DFT results

1. Sc-Pd-Cu compound Sc2Pd5Cu (space group Pbam): r2SCAN plasma frequency 4.07 eV, Fermi-surface rms average of v_F 6.69 ×10⁵ m/s, ρ_0λ product 21.1 ×10⁻¹⁶ Ω m², minimum plasma frequency 3.81 eV, maximum Drude plasma frequency 4.21 eV, product of bulk resistivity and mean free path (ρ_0λ) along the optimal axis 19.9 ×10⁻¹⁶ Ω m²
2. Ba2Ag4InGe3 (space group P-4m2): r2SCAN plasma frequency 4.40 eV, Fermi-surface rms average of v_F 6.18 ×10⁵ m/s, ρ_0λ product 16.3 ×10⁻¹⁶ Ω m², minimum plasma frequency 3.47 eV, maximum Drude plasma frequency 4.79 eV, product of bulk resistivity and mean free path (ρ_0λ) along the optimal axis 13.8 ×10⁻¹⁶ Ω m²
3. Zr-Ag-Au compound Zr4Ag3Au (space group P4mm): r2SCAN plasma frequency 4.01 eV, Fermi-surface rms average of v_F 4.77 ×10⁵ m/s, ρ_0λ product 15.5 ×10⁻¹⁶ Ω m², minimum plasma frequency 3.79 eV, maximum Drude plasma frequency 4.11 eV, product of bulk resistivity and mean free path (ρ_0λ) along the optimal axis 14.9 ×10⁻¹⁶ Ω m²
4. Zr-Pd-Ag compound Zr2Pd3Ag (space group P4mm): r2SCAN plasma frequency 4.06 eV, Fermi-surface rms average of v_F 6.02 ×10⁵ m/s, ρ_0λ product 18.4 ×10⁻¹⁶ Ω m², minimum plasma frequency 3.49 eV, maximum Drude plasma frequency 4.31 eV, product of bulk resistivity and mean free path (ρ_0λ) along the optimal axis 16.1 ×10⁻¹⁶ Ω m²
5. Zr-Pt compound Zr4Pt (space group I4/mmm): r2SCAN plasma frequency 4.15 eV, Fermi-surface rms average of v_F 3.86 ×10⁵ m/s, ρ_0λ product 11.9 ×10⁻¹⁶ Ω m², minimum plasma frequency 2.90 eV, maximum Drude plasma frequency 4.65 eV, product of bulk resistivity and mean free path (ρ_0λ) along the optimal axis 9.71 ×10⁻¹⁶ Ω m²
6. TiPdAs (space group Pnma): r2SCAN plasma frequency 1.61 eV, Fermi-surface rms average of v_F 2.36 ×10⁵ m/s, ρ_0λ product 48.0 ×10⁻¹⁶ Ω m², minimum plasma frequency 1.55 eV, maximum Drude plasma frequency 1.72 eV, product of bulk resistivity and mean free path (ρ_0λ) along the optimal axis 41.3 ×10⁻¹⁶ Ω m²
7. Ti-Nb compound Ti3Nb (space group Pmmn): r2SCAN plasma frequency 3.93 eV, Fermi-surface rms average of v_F 3.02 ×10⁵ m/s, ρ_0λ product 10.0 ×10⁻¹⁶ Ω m², minimum plasma frequency 3.80 eV, maximum Drude plasma frequency 4.18 eV, product of bulk resistivity and mean free path (ρ_0λ) along the optimal axis 8.69 ×10⁻¹⁶ Ω m²
8. SrPd2P4 (strontium palladium phosphide) (space group Fddd): r2SCAN plasma frequency 3.23 eV, Fermi-surface rms average of v_F 4.54 ×10⁵ m/s, ρ_0λ product 22.8 ×10⁻¹⁶ Ω m², minimum plasma frequency 2.80 eV, maximum Drude plasma frequency 3.56 eV, product of bulk resistivity and mean free path (ρ_0λ) along the optimal axis 18.2 ×10⁻¹⁶ Ω m²
9. Ca4Pt2Ag (space group R-3m): r2SCAN plasma frequency 3.44 eV, Fermi-surface rms average of v_F 5.44 ×10⁵ m/s, ρ_0λ product 23.3 ×10⁻¹⁶ Ω m², minimum plasma frequency 3.30 eV, maximum Drude plasma frequency 3.50 eV, product of bulk resistivity and mean free path (ρ_0λ) along the optimal axis 22.3 ×10⁻¹⁶ Ω m²
10. Hf2ZrCu4Si4 (hafnium zirconium copper silicide) (space group Immm): r2SCAN plasma frequency 3.52 eV, Fermi-surface rms average of v_F 4.24 ×10⁵ m/s, ρ_0λ product 18.6 ×10⁻¹⁶ Ω m², minimum plasma frequency 3.21 eV, maximum Drude plasma frequency 3.98 eV, product of bulk resistivity and mean free path (ρ_0λ) along the optimal axis 14.8 ×10⁻¹⁶ Ω m²
11. W-Co-Ni-Ru compound WCoNiRu (space group Pmmm): r2SCAN plasma frequency 3.98 eV, Fermi-surface rms average of v_F 3.92 ×10⁵ m/s, ρ_0λ product 13.8 ×10⁻¹⁶ Ω m², minimum plasma frequency 3.60 eV, maximum Drude plasma frequency 4.52 eV, product of bulk resistivity and mean free path (ρ_0λ) along the optimal axis 10.6 ×10⁻¹⁶ Ω m²
12. Sr-Ca-Zn compound Sr3Ca12Zn (space group P4/mmm): r2SCAN plasma frequency 2.80 eV, Fermi-surface rms average of v_F 3.14 ×10⁵ m/s, ρ_0λ product 22.5 ×10⁻¹⁶ Ω m², minimum plasma frequency 2.53 eV, maximum Drude plasma frequency 2.93 eV, product of bulk resistivity and mean free path (ρ_0λ) along the optimal axis 21.0 ×10⁻¹⁶ Ω m²
13. MnB4 (manganese boride) (space group Immm): r2SCAN plasma frequency 2.66 eV, Fermi-surface rms average of v_F 5.97 ×10⁵ m/s, ρ_0λ product 43.3 ×10⁻¹⁶ Ω m², minimum plasma frequency 1.57 eV, maximum Drude plasma frequency 3.23 eV, product of bulk resistivity and mean free path (ρ_0λ) along the optimal axis 30.2 ×10⁻¹⁶ Ω m²
14. Fe2RhGe (space group F-43m): r2SCAN plasma frequency 5.40 eV, Fermi-surface rms average of v_F 4.87 ×10⁵ m/s, ρ_0λ product 10.6 ×10⁻¹⁶ Ω m², degree of transport spin polarisation 79 %
15. Sc3Ag4Si4 (scandium silver silicide) (space group Immm): r2SCAN plasma frequency 3.54 eV, Fermi-surface rms average of v_F 4.67 ×10⁵ m/s, ρ_0λ product 20.1 ×10⁻¹⁶ Ω m², minimum plasma frequency 2.85 eV, maximum Drude plasma frequency 4.39 eV, product of bulk resistivity and mean free path (ρ_0λ) along the optimal axis 12.0 ×10⁻¹⁶ Ω m²
16. Mg-Ag-Sn compound Mg2Ag5Sn2 (space group Amm2): r2SCAN plasma frequency 5.55 eV, Fermi-surface rms average of v_F 8.59 ×10⁵ m/s, ρ_0λ product 14.6 ×10⁻¹⁶ Ω m², minimum plasma frequency 5.38 eV, maximum Drude plasma frequency 5.68 eV, product of bulk resistivity and mean free path (ρ_0λ) along the optimal axis 13.8 ×10⁻¹⁶ Ω m²